Sn<sub>4</sub>Cu<sub>9</sub>Eu [I4/mcm, No. 140] by PBE+U -> average volume per atom 17.0 Å^3/atom